{"formula": "Nb5Fe", "sg": "P4/mmm", "case": "(001) biaxial strain, ε = +1.6%", "xc": "r²SCAN", "lowest optical phonon at the zone centre (negative if imaginary) [cm⁻¹]": 60.87}
{"formula": "Bi2MnIrO8", "sg": "Cmmm", "xc": "r2SCAN+U", "remark": "metallic, and in good metals electrons carry most of the heat", "bulk over shear modulus": 1.99, "longitudinal sound speed [km/s]": 4.99, "transverse sound speed [km/s]": 2.74, "mean sound speed [km/s]": 3.05, "Debye temperature [K]": 389, "minimum lattice thermal conductivity [W/(m K)]": 1.1}
{"formula": "anorpiment (arsenic trisulfide)", "case": "interstitial H", "xc": "HSE06", "transition level above valence band (+1/0) [eV]": 1.47, "transition level below conduction band (+1/0) [eV]": 1.16, "transition level above valence band (0/-1) [eV]": 1.64, "transition level below conduction band (0/-1) [eV]": 1.00}
{"formula": "CuAgAl2C2O2Cl8", "sg": "P1", "xc": "rVV10", "shear modulus (Hill average) [GPa]": 5.00, "Young's modulus (Hill average) [GPa]": 13.12, "highest zone-centre vibration of the computed cell [cm⁻¹]": 2109, "energy of mixing from CuAlCOCl4 and AgAlCOCl4 in the P-1 structure [meV/atom]": 3.641, "Poisson's ratio (Hill average)": 0.312}
{"formula": "C12H15ClN2O2S", "sg": "P-1", "xc": "r2SCAN+SOC", "r2SCAN gap with the coupling [eV]": 3.90}
{"formula": "Ag2MnCr2S6", "sg": "C2/m", "xc": "r²SCAN", "field gradient Vzz (Ag) [×10²¹ V/m²]": -20.2, "field gradient's asymmetry (Ag)": 0.04, "field gradient Vzz (Mn) [×10²¹ V/m²]": -1.96, "field gradient's asymmetry (Mn)": 0.49, "quadrupole coupling size (Mn) [MHz]": 15.6, "highest NQR line (Mn) [MHz]": 4.50}
{"formula": "Pb3CdSn2Se6", "sg": "Amm2", "xc": "HSE06", "formation energy [eV per atom]": -0.52}
{"formula": "PtZn3", "sg": "I4/mmm", "xc": "r²SCAN", "volume [Å³ per atom]": 13.9}
{"formula": "LiNbS3", "sg": "R-3", "xc": "r²SCAN", "volume [Å³ per atom]": 19.7}
{"formula": "Pb3SnO8", "sg": "Immm", "case": "temperature: 300, mass of: Sn, mass: 72.6", "xc": "Boltzmann equation in r2SCAN, with Sn's mass set to 72.6", "mean width of the phonons, as a share of their frequency, at 300 K by the Boltzmann equation in r2SCAN, with one element's mass changed [%]": 1.50, "share of the lattice thermal conductivity that is tunnelling between modes at 300 K by the Boltzmann equation in r2SCAN, with one element's mass changed [%]": 2.49, "share of the heat-carrying phonons' scattering that is by four-phonon collisions at 300 K by the Boltzmann equation in r2SCAN, with one element's mass changed [%]": 8.2, "free path beyond which half of the heat is carried at 300 K by the Boltzmann equation in r2SCAN, with one element's mass changed [nm]": 41.9}
{"formula": "Tb2Au2In", "sg": "P4/mbm", "xc": "r²SCAN", "plasma energy [eV]": 3.8, "root mean square Fermi speed [×10⁶ m/s]": 0.44, "coupling weighted logarithmic mean phonon energy [meV]": 6.8, "coupling weighted root mean square phonon energy [meV]": 9.2, "lambda times mean square phonon energy [meV²]": 50, "phonon energy below which half of lambda lies [meV]": 7.7}
{"formula": "Ag3F2", "sg": "I4/mmm", "xc": "r²SCAN", "unscreened plasma energy of free electrons [eV]": 3.79, "least unscreened plasma energy over polarisations [eV]": 1.56, "lowest plasmon [eV]": 1.89, "interband onset [eV]": 2.27, "width of clear window above plasmon [eV]": 0.39, "sunlight absorbed by an opaque piece [%]": 56}
{"formula": "GaGeRuO6", "sg": "P42nm", "xc": "r²SCAN", "shear modulus [GPa]": 109, "Young's modulus [GPa]": 283}
{"formula": "Y6SbP2Se3", "sg": "C2/m", "xc": "r²SCAN", "interband ε2 (3 eV)": 6.4, "interband ε2 (5 eV)": 8.1}
{"formula": "La2SnTe", "sg": "R-3m", "xc": "r2SCAN+rVV10", "shear modulus [GPa]": 27.8, "Young's modulus [GPa]": 70.5, "Poisson ratio": 0.27, "density [g/cm³]": 6.21, "hydrostatic bulk modulus [GPa]": 51.1, "universal anisotropy index": 2.0}
{"formula": "Ni12Zn3Al", "sg": "P4/mmm", "xc": "r²SCAN", "log moment slope with log volume": 0.86, "hydrostatic bulk modulus [GPa]": 195}
{"formula": "La12ZnAl3", "sg": "P4/mmm", "xc": "r²SCAN", "reflectance (450 nm) [%]": 70, "reflectance (550 nm) [%]": 72, "reflectance (633 nm) [%]": 71, "reflectance (650 nm) [%]": 70}
{"formula": "ordered ZrNi2In0.5Ga0.5(10-10) slab", "sg": "P-3m1", "case": "3.6 Å thick film", "xc": "PBEsol", "density of states within about 0.2 eV of the Fermi level [states/eV per atom]": 1.055}
{"formula": "YB2C2", "sg": "P4/mbm", "case": "holes", "xc": "r2SCAN+SOC", "remark": "The undoped crystal's own electrons and holes change the coefficient by 10 μV/K or more up to 10²¹ per cm³ at 300 K, up to 10²¹ at 600 K and up to 10²¹ at 900 K, and the second set's often at heavier doping and lower temperature too. Those values, of which some even have their sign reversed, hang on the overlap, and on giving electrons and holes the same relaxation time. r2SCAN can close a real gap. HSE06 gives these bands no gap", "Seebeck coefficient at 900 K (doping 1e+18 per cm³) [μV/K]": -13, "Seebeck coefficient at 900 K (doping 1e+19 per cm³) [μV/K]": -13, "Seebeck coefficient at 900 K (doping 1e+20 per cm³) [μV/K]": -14, "Seebeck coefficient at 900 K (doping 1e+21 per cm³) [μV/K]": -15}
{"formula": "Ba2PdPtH8", "sg": "C2/m", "xc": "PBEsol", "bulk modulus [GPa]": 36}
{"formula": "BaIn4Sn2", "sg": "Cmmm", "xc": "r²SCAN", "resistivity times mean free path along worst axis [×10⁻¹⁶ Ω m²]": 24.1}
{"formula": "Ca2BN2H", "sg": "Pnma", "xc": "r2SCAN+SOC", "r2SCAN gap with the coupling [eV]": 3.42}
{"formula": "Rb2SeCl4IBr", "sg": "I4mm", "xc": "PET-MAD-S 1.6 (machine-learned potential)", "remark": "doubtful: the cell and its end members may not have kept one structure", "energy of mixing from Rb2SeCl4Br2 and Rb2SeCl4I2 in the I4/mmm structure [meV/atom]": 4.613}
{"formula": "Bi2PdO5", "sg": "Pnma", "xc": "r²SCAN", "distance to the next valence band [eV]": 0.00}